Computed values

AlTaO4 in C2/m
functional: DFT-r2SCAN
mean net atomic charge of Al from Bader analysis: 2.60 e
mean net atomic charge of Ta from Bader analysis: 3.01 e
mean net atomic charge of O from Bader analysis: -1.40 e

CaBi₂F₈ in C2/m
functional: DFT-r2SCAN
mean net atomic charge of Ca from Bader analysis: 1.75 e
mean net atomic charge of Bi from Bader analysis: 2.28 e
mean net atomic charge of F from Bader analysis: -0.79 e

Cs4Cu6S5 in P31m
functional: r2SCAN+rVV10
mean net atomic charge of Cs from Bader analysis: 0.80 e
mean net atomic charge of Cu from Bader analysis: 0.28 e
mean net atomic charge of S from Bader analysis: -0.98 e

Tl₂PtU₃O₁₂ in R3̄m
functional: DFT-r2SCAN
mean net atomic charge of Tl from Bader analysis: 0.85 e
mean net atomic charge of Pt from Bader analysis: 1.81 e
mean net atomic charge of U from Bader analysis: 3.02 e
mean net atomic charge of O from Bader analysis: -1.05 e

NaCN₂H in Pbcm
functional: DFT-r2SCAN
mean net atomic charge of Na from Bader analysis: 0.88 e
mean net atomic charge of C from Bader analysis: 1.73 e
mean net atomic charge of N from Bader analysis: -1.52 e
mean net atomic charge of H from Bader analysis: 0.43 e

Ta₂CoNiIr₂Zn₂ in P4̄m2
functional: DFT-r2SCAN
mean net atomic charge of Ta from Bader analysis: 1.47 e
mean net atomic charge of Co from Bader analysis: -0.14 e
mean net atomic charge of Ni from Bader analysis: -0.31 e
mean net atomic charge of Ir from Bader analysis: -1.57 e
mean net atomic charge of Zn from Bader analysis: 0.33 e

PrCuGe2 in Cmcm
functional: DFT-r2SCAN
mean net atomic charge of Pr from Bader analysis: 1.52 e
mean net atomic charge of Cu from Bader analysis: -0.29 e
mean net atomic charge of Ge from Bader analysis: -0.61 e

PdC₁₀N₂H₁₀Cl₆ in P1̄
functional: r2SCAN+rVV10
mean net atomic charge of N from Bader analysis: -1.36 e
mean net atomic charge of H from Bader analysis: 0.23 e
mean net atomic charge of Pd from Bader analysis: 0.66 e
mean net atomic charge of C from Bader analysis: 0.24 e
mean net atomic charge of Cl from Bader analysis: -0.44 e

NaIn₂PaSe₄ in P2/m
functional: r2SCAN+rVV10
mean net atomic charge of Na from Bader analysis: 0.85 e
mean net atomic charge of In from Bader analysis: 0.66 e
mean net atomic charge of Pa from Bader analysis: 2.10 e
mean net atomic charge of Se from Bader analysis: -1.06 e

Zr₃Ag₂ in I4/mmm
functional: DFT-r2SCAN
mean net atomic charge of Zr from Bader analysis: 0.50 e
mean net atomic charge of Ag from Bader analysis: -0.75 e

C₁₁H₉N₃ in P1̄
functional: r2SCAN+rVV10
mean net atomic charge of C from Bader analysis: 0.29 e
mean net atomic charge of H from Bader analysis: 0.07 e
mean net atomic charge of N from Bader analysis: -1.29 e

CaMnP2 in Pnma
functional: DFT-r2SCAN
mean net atomic charge of Ca from Bader analysis: 1.44 e
mean net atomic charge of Mn from Bader analysis: 0.75 e
mean net atomic charge of P from Bader analysis: -1.09 e

Sc₂Ni₃Ge in P6₃/mmc
functional: DFT-r2SCAN
mean net atomic charge of Sc from Bader analysis: 1.51 e
mean net atomic charge of Ni from Bader analysis: -0.77 e
mean net atomic charge of Ge from Bader analysis: -0.73 e

LaNi2Zn5 in Immm
functional: DFT-r2SCAN
mean net atomic charge of La from Bader analysis: 1.46 e
mean net atomic charge of Ni from Bader analysis: -0.65 e
mean net atomic charge of Zn from Bader analysis: -0.03 e

Cs₂NaCaBr₅ in Cmc2₁
functional: r2SCAN+rVV10
mean net atomic charge of Cs from Bader analysis: 0.83 e
mean net atomic charge of Na from Bader analysis: 0.87 e
mean net atomic charge of Ca from Bader analysis: 1.58 e
mean net atomic charge of Br from Bader analysis: -0.82 e

C₁₃H₁₈N₆O in P1̄
functional: r2SCAN+rVV10
mean net atomic charge of C from Bader analysis: 0.55 e
mean net atomic charge of H from Bader analysis: 0.10 e
mean net atomic charge of O from Bader analysis: -1.20 e
mean net atomic charge of N from Bader analysis: -1.27 e

VW₃Cr₂ in P4/mmm
functional: DFT-r2SCAN
mean net atomic charge of V from Bader analysis: 0.77 e
mean net atomic charge of W from Bader analysis: -0.41 e
mean net atomic charge of Cr from Bader analysis: 0.24 e

Tl₂Te₂O₅ in P2₁/c
functional: r2SCAN+rVV10
mean net atomic charge of Tl from Bader analysis: 0.73 e
mean net atomic charge of Te from Bader analysis: 2.34 e
mean net atomic charge of O from Bader analysis: -1.23 e

ScPdAs in Pnma
functional: DFT-r2SCAN
mean net atomic charge of Sc from Bader analysis: 1.62 e
mean net atomic charge of Pd from Bader analysis: -0.54 e
mean net atomic charge of As from Bader analysis: -1.07 e

InGeF₇ in P2₁
functional: DFT-r2SCAN
mean net atomic charge of In from Bader analysis: 2.31 e
mean net atomic charge of Ge from Bader analysis: 2.84 e
mean net atomic charge of F from Bader analysis: -0.73 e

CaPaNb₂O₈ in I4̄
functional: DFT-r2SCAN
mean net atomic charge of Ca from Bader analysis: 1.64 e
mean net atomic charge of Pa from Bader analysis: 2.80 e
mean net atomic charge of Nb from Bader analysis: 2.77 e
mean net atomic charge of O from Bader analysis: -1.25 e

La₃Cu₄P₄F₂ in I4/mmm
functional: DFT-r2SCAN
mean net atomic charge of La from Bader analysis: 1.81 e
mean net atomic charge of Cu from Bader analysis: 0.20 e
mean net atomic charge of P from Bader analysis: -1.14 e
mean net atomic charge of F from Bader analysis: -0.83 e

V4W5Mo in C2/m
functional: DFT-r2SCAN
mean net atomic charge of V from Bader analysis: 0.69 e
mean net atomic charge of W from Bader analysis: -0.51 e
mean net atomic charge of Mo from Bader analysis: -0.25 e

Hf2Ni2Be15 in R-3m
functional: DFT-r2SCAN
mean net atomic charge of Hf from Bader analysis: 1.45 e
mean net atomic charge of Ni from Bader analysis: -3.96 e